Calculated properties

PtAu2CrO6 (Imma) by r²SCAN+U → volume per atom 11.7 Å^3/atom
Cs3AuTe (P21/m) by r²SCAN+rVV10 → volume per atom 45.6 Å^3/atom
Fe(HF2)F2 (C2/c) by r²SCAN+U+rVV10 → volume per atom 10.6 Å^3/atom
(011)-oriented C8H6Br2Cl2CuN4 surface (P21/c), top layer Cl, then N, a half layer of C2H2, C, Cl and C by r²SCAN+rVV10 → displacement of surface chlorine atoms away from the middle of the slab -0.10 Å
(VO)2(SeO3)2·5H2O (C2/c) by r²SCAN+U+rVV10 → largest sphere-integrated spin magnetic moment 0.72 μB, splitting between spin-up and spin-down bands averaged over the top 1 eV of filled states 0.006 eV, average spin splitting within 1 eV above the conduction band minimum 0.010 eV
Rb3AgI4 (Cmmm) by r²SCAN → softest optical mode frequency at q = 0 (negative if unstable) -39.58 1/cm, mean electronic dielectric constant ε∞ 3.063, isotropically averaged refractive index n(λ → ∞) 1.750
ordered MgSe0.5S0.5 (R-3m), cobalt-on-magnesium substitution by r²SCAN with HSE06 band edges → number of unpaired electrons in the +1 charge state 0.00, number of unpaired electrons in the 0 charge state 3, number of unpaired electrons in the -1 charge state 2
calcium metatantalate (Pm-3), electron transport by r²SCAN with spin–orbit coupling → peak relaxation-time-normalized power factor at 300 K with S at least 100 μV K⁻¹ in absolute value 11 ×10¹⁰ W/(m K² s), peak relaxation-time-normalized power factor at 600 K with S at least 100 μV K⁻¹ in absolute value 37 ×10¹⁰ W/(m K² s)
Co3Ni (I4/mmm) by r²SCAN → dNN(Co–Co) 2.47 Å, first-neighbor distance r(Co–Ni) 2.47 Å
CaMgGe (P-62m), hole carriers by r²SCAN with spin–orbit coupling (remark: The undoped crystal's own electrons and holes change the coefficient by 10 μV/K or more up to 10¹⁸ per cm³ at 300 K, up to 10¹⁹ at 600 K and up to 10²⁰ at 900 K, and the second set's often at heavier doping and lower temperature too. Those values, of which some even have their sign reversed, hang on the gap, and on giving electrons and holes the same relaxation time. r2SCAN usually makes a gap too narrow. HSE06 gives these bands a gap of 0.24 eV) → thermoelectric power at 600 K and a carrier density of 1e+18 cm⁻³ -28 μV K⁻¹, thermoelectric power at 600 K and a carrier density of 1e+19 cm⁻³ 150 μV K⁻¹, thermoelectric power at 600 K and a carrier density of 1e+20 cm⁻³ 130 μV K⁻¹, thermoelectric power at 600 K and a carrier density of 1e+21 cm⁻³ 66 μV K⁻¹
CaAg2CuF6 (P21/c) by r²SCAN → B0 72 GPa
Rb2KNpF6 (P21/c) by r²SCAN → conduction-band density-of-states effective mass 0.34 mₑ, effective density of states in the conduction band at 300 K 4.9e+18 per cm³, energy difference from the first conduction band to the next with the same spin 0.43 eV, energy separation to the opposite-spin conduction band minimum 0.12 eV, valence band DOS mass 28 mₑ, effective DOS Nv (T = 300 K) 3.8e+21 per cm³
CuTe2 (Pnma) by GGA-PBEsol → B0 64 GPa
Cr2Se3 (R-3c) by LDA → net spin moment 1.20 μ_B/atom
Ce2Th3O9 (I-4m2) by r²SCAN+U shifted to the HSE06 gap → real part of the refractive index at 589 nm with the electric field perpendicular to c 2.33, refractive index nc at 589 nm 2.32
NiSi/Si(111) interface, with interfacial Mg by r²SCAN with HSE06 band edges (remark: this method failed its lab check) → Schottky barrier Φn 0.43 eV, Schottky barrier Φp 0.68 eV
Ba2PtZn (Amm2) by r²SCAN → EPC constant λ 0.424, electronic MFP λe (T = 300 K) 4.421 nm
Zr3Ru (P4/mmm) by r²SCAN → modulus of elasticity in shear 59 GPa, elastic modulus 152 GPa
C24H14N2O2Se2 (P21/c) by HSEsol → calculated direct band gap 1.599 eV
La3Ir2Ga4 (C2/m) by r²SCAN → plasma frequency 3.34 eV, root-mean-square Fermi velocity 3.99 ×10⁵ m/s, ρλ 19.2 ×10⁻¹⁶ Ω m², minimum plasma frequency 2.54 eV, maximum plasma frequency 4.20 eV, ρλ product along the best axis 12.5 ×10⁻¹⁶ Ω m²
ordered Mg0.25Zn0.75Se (I-42m), aluminum-on-zinc substitution, site 2b at 0 0 0.5 by DD-RSH-CAM → transition level ε(0/+) measured from the VBM 3.35 eV, transition level ε(0/+) measured down from the CBM 0.03 eV
Fe2CuGe2 (Pmma) by r²SCAN → volume dependence of the magnetic moment, ∂ln m/∂ln V 1.74, K 118 GPa
chalcopyrite CGSe (I-42d), at 300 K by r²SCAN → phonon thermal conductivity along the a axis 8.1 W/mK, b-axis lattice thermal conductivity 8.1 W/mK, κ_lat (c axis) 8.7 W/mK
Sn3Pb3Se5Te (P4mm) by r²SCAN → effective mass of electrons 0.69 mₑ